- Pd0.75Al0.25F3 [R-3c], randomly substituted solid solution: r2SCAN ΔE_mix 27.8 meV/atom, symmetric Margules parameter W 0.592 eV per shared site, net spin magnetic moment per atom 0.19 μB/atom, ρ_calc 4.87 g/cc, excess volume relative to Vegard's law -0.8 %
- Ru0.133Pb0.867Te [Fm-3m], randomly substituted solid solution: r²SCAN+rVV10 ΔE_mix 43.9 meV/atom, symmetric Margules parameter W 0.759 eV per shared site, net spin magnetic moment per atom 0.00 μB/atom, ρ_calc 8.29 g/cc, excess volume relative to Vegard's law 0.6 %
- Fe1.5Ni1.5P [I-4], randomly substituted solid solution: r2SCAN ΔE_mix 24.2 meV/atom, symmetric Margules parameter W 0.129 eV per shared site, net spin magnetic moment per atom 0.96 μB/atom, ρ_calc 7.58 g/cc, excess volume relative to Vegard's law 0.9 %
- In0.25V1.75O3 [C2/c], randomly substituted solid solution: r²SCAN+U ΔE_mix 23.8 meV/atom, symmetric Margules parameter W 0.544 eV per shared site, ρ_calc 5.26 g/cc, excess volume relative to Vegard's law 0.1 %
- ZnRh0.5Ga1.5O4 [Fd-3m], randomly substituted solid solution: r2SCAN ΔE_mix -8.3 meV/atom, symmetric Margules parameter W -0.154 eV per shared site, ρ_calc 6.45 g/cc, excess volume relative to Vegard's law 0.0 %
- LaPt0.267Rh0.733 [Cmcm], randomly substituted solid solution: r2SCAN ΔE_mix -10.1 meV/atom, symmetric Margules parameter W -0.103 eV per shared site, ρ_calc 9.20 g/cc, excess volume relative to Vegard's law -0.1 %
- Si0.733Ir0.267C [F-43m], random alloy: r2SCAN ΔE_mix 213.1 meV/atom, symmetric Margules parameter W 2.180 eV per shared site, net spin magnetic moment per atom 0.00 μB/atom, ρ_calc 6.36 g/cc, excess volume relative to Vegard's law 1.3 %
- CuGa0.375B0.625Se2 [I-42d], random alloy: r2SCAN ΔE_mix 26.0 meV/atom, symmetric Margules parameter W 0.444 eV per shared site, ρ_calc 5.66 g/cc, excess volume relative to Vegard's law 0.0 %
- Zn0.255Pb0.745S [Fm-3m], randomly substituted solid solution: r²SCAN+rVV10 (remark: The cell didn't keep the structure that is given, since its atoms moved up to 0.9 Å from their sites, so its values are those of a distorted form) ΔE_mix 30.9 meV/atom, symmetric Margules parameter W 0.325 eV per shared site, ρ_calc 6.84 g/cc, excess volume relative to Vegard's law 5.9 %
- Ag2.25Cu0.75PSe4 [Pmn21], randomly substituted solid solution: r2SCAN ΔE_mix 12.0 meV/atom, symmetric Margules parameter W 0.170 eV per shared site, ρ_calc 5.64 g/cc, excess volume relative to Vegard's law 0.4 %
- Mo0.25Pt0.75Se2 [P-3m1], randomly substituted solid solution: r²SCAN+rVV10 ΔE_mix 22.9 meV/atom, symmetric Margules parameter W 0.367 eV per shared site, net spin magnetic moment per atom 0.00 μB/atom, ρ_calc 8.33 g/cc, excess volume relative to Vegard's law 3.0 %
- Bi1.8La0.2Sn2O7 [Fd-3m], randomly substituted solid solution: r2SCAN (remark: The cell didn't keep the structure that is given, since the atoms of one kind of site moved 0.35 Å together, so its values are those of a distorted form) ΔE_mix -19.0 meV/atom, symmetric Margules parameter W -1.159 eV per shared site, ρ_calc 8.12 g/cc, excess volume relative to Vegard's law 2.5 %
- BAs0.108P0.892 [F-43m], randomly substituted solid solution: r2SCAN ΔE_mix 4.5 meV/atom, symmetric Margules parameter W 0.094 eV per shared site, ρ_calc 3.25 g/cc, excess volume relative to Vegard's law -0.1 %